DFT results

[r²SCAN] Pd2Mg10Sr (space group Fmmm): lightness in the CIE L*a*b* color space = 89, colour parameter a* = -1, b* value = 3, C* = 4
[r²SCAN] ZnPt6Rh (space group P4/mmm): lightness in the CIE L*a*b* color space = 88, colour parameter a* = 0.00, b* value = 5, C* = 5
[r²SCAN] Sr2Pd2Pt (space group Immm): lightness in the CIE L*a*b* color space = 72, colour parameter a* = -1, b* value = -3, C* = 3
[r²SCAN] Pd8Sb2Se (space group C2/m): lightness in the CIE L*a*b* color space = 75, colour parameter a* = 2, b* value = 3, C* = 4